* 1T-platinum ditelluride: G0W0 from r2SCAN hot-electron lifetime at 2 eV (G0W0) 5.1 fs, hot-electron inelastic mean free path at 2 eV calculated with G0W0 3.26 nm, hot-electron inelastic mean free path at 5 eV calculated with G0W0 2.3 nm, G0W0 hole lifetime at 2 eV 10.4 fs, inelastic scattering length of holes at 2 eV in the G0W0 approximation 7.0 nm
* KCo2As2 [I4/mmm]: G0W0 from r2SCAN hot-electron lifetime at 2 eV (G0W0) 2.6 fs, hot-electron inelastic mean free path at 2 eV calculated with G0W0 1.3 nm, hot-electron inelastic mean free path at 5 eV calculated with G0W0 1.18 nm, G0W0 hole lifetime at 2 eV 4.2 fs, inelastic scattering length of holes at 2 eV in the G0W0 approximation 0.9 nm
* LuPt2Ga2 [P-3m1]: G0W0 from r2SCAN hot-electron lifetime at 2 eV (G0W0) 16.7 fs, hot-electron inelastic mean free path at 2 eV calculated with G0W0 8.2 nm, hot-electron inelastic mean free path at 5 eV calculated with G0W0 1.3 nm, G0W0 hole lifetime at 2 eV 10.7 fs, inelastic scattering length of holes at 2 eV in the G0W0 approximation 4.9 nm
* ScHf2Sn [Cmcm]: G0W0 from r2SCAN hot-electron lifetime at 2 eV (G0W0) 4.9 fs, hot-electron inelastic mean free path at 2 eV calculated with G0W0 0.9 nm, hot-electron inelastic mean free path at 5 eV calculated with G0W0 0.3 nm, G0W0 hole lifetime at 2 eV 4.0 fs, inelastic scattering length of holes at 2 eV in the G0W0 approximation 1.0 nm
* ordered Hf0.75Zr0.25N [P63/mmc]: G0W0 from r2SCAN hot-electron lifetime at 2 eV (G0W0) 8.9 fs, hot-electron inelastic mean free path at 2 eV calculated with G0W0 5.3 nm, hot-electron inelastic mean free path at 5 eV calculated with G0W0 0.7 nm, G0W0 hole lifetime at 2 eV 5.6 fs, inelastic scattering length of holes at 2 eV in the G0W0 approximation 4.21 nm
* ScSn [Cmcm]: G0W0 from r2SCAN hot-electron lifetime at 2 eV (G0W0) 5.4 fs, hot-electron inelastic mean free path at 2 eV calculated with G0W0 1.4 nm, hot-electron inelastic mean free path at 5 eV calculated with G0W0 0.6 nm, G0W0 hole lifetime at 2 eV 5.8 fs, inelastic scattering length of holes at 2 eV in the G0W0 approximation 2.5 nm
* V3Ni [Pm-3n]: G0W0 from r2SCAN hot-electron lifetime at 2 eV (G0W0) 3.8 fs, hot-electron inelastic mean free path at 2 eV calculated with G0W0 0.8 nm, hot-electron inelastic mean free path at 5 eV calculated with G0W0 0.5 nm, G0W0 hole lifetime at 2 eV 4.8 fs, inelastic scattering length of holes at 2 eV in the G0W0 approximation 0.8 nm